Calculated properties

At the r2SCAN shifted to the HSE06 gap level, Mg$_{3}$TcH$_{7}$ [#194] shows a n$_{o}$(589 nm) of 2.20 and a real part of the refractive index for E ∥ c at 589 nm of 2.16.

At the r2SCAN+rVV10 shifted to the HSE06 gap level, Na$_{5}$AuCl$_{4}$ [#139] shows a n$_{o}$(589 nm) of 2.01 and a real part of the refractive index for E ∥ c at 589 nm of 1.85.

In the lab, CdSe (P63mc) shows a refractive index of 2.45 (single crystal, in the basal plane). In the lab, CdSe (hexagonal, 6mm, P63mc) shows a refractive index of 2.5059 (single crystal, at 1529.5 nm, along c). According to r2SCAN+rVV10 shifted to the HSE06 gap, CdSe [P63/m] has a n$_{o}$(589 nm) of 2.59 and a real part of the refractive index for E ∥ c at 589 nm of 2.57.

According to r2SCAN+rVV10 shifted to the HSE06 gap, C26H48Cl2P2Pd [P1] has a refractive index for 589 nm light polarised at an angle of 46° to the b-axis of 1.68, a refractive index at 589 nm in a direction 22° from the a axis of 1.74 and a refractive index at 30° from [001] at a wavelength of 589 nm of 1.77.

According to r2SCAN+rVV10 shifted to the HSE06 gap, CeSe₂Br₂ [P1̄] has a refractive index at 589 nm nearly normal to the ac plane of 2.67, a refractive index at 56° from [001] at a wavelength of 589 nm of 2.52 and a refractive index at 589 nm in a direction 32° from the a axis of 2.68.

At the r2SCAN+U shifted to the HSE06 gap level, ZnCr2O6 [C2/m] shows a refractive index at 3° from [001] at a wavelength of 589 nm of 2.28, an index of refraction for b-polarized light (589 nm) of 2.43 and a refractive index at 589 nm nearly parallel to a* of 2.50.

At the r2SCAN+U shifted to the HSE06 gap level, RbMnW2O8 [C2/m] shows a refractive index at 589 nm in a direction 32° from the a axis of 1.80, a refractive index for 589 nm light polarised at an angle of 8° to the b-axis of 1.84 and a refractive index at 36° from [001] at a wavelength of 589 nm of 1.85.

At the r2SCAN shifted to the HSE06 gap level, AgVTeO5 [P21/c] shows a n(589 nm) nearly ⊥ ab of 2.21, an index of refraction for b-polarized light (589 nm) of 2.21 and a refractive index at 589 nm in a direction 7° from the a axis of 2.35.

According to r2SCAN+rVV10 shifted to the HSE06 gap, Na2YSbSe4 [P2/m] has a n(589 nm) nearly ⊥ ab of 3.00, an index of refraction for b-polarized light (589 nm) of 3.49 and a refractive index at 589 nm in a direction 7° from the a axis of 3.54.

According to r2SCAN shifted to the HSE06 gap, Rb2Ca2UO6 [C2/m] has a refractive index at 589 nm normal to the ab plane of 1.75, a n$_{a}$(589 nm) of 1.82 and an index of refraction for b-polarized light (589 nm) of 1.83.

At the r2SCAN+rVV10 shifted to the HSE06 gap level, KMg$_{4}$Sb$_{3}$ [#123] shows a n$_{o}$(589 nm) of 3.38 and a real part of the refractive index for E ∥ c at 589 nm of 3.62.

At the r2SCAN+rVV10 shifted to the HSE06 gap level, Ba$_{2}$InTiSe$_{5}$ [#36] shows a n$_{a}$(589 nm) of 2.97, an index of refraction for b-polarized light (589 nm) of 2.66 and a real part of the refractive index for E ∥ c at 589 nm of 2.63.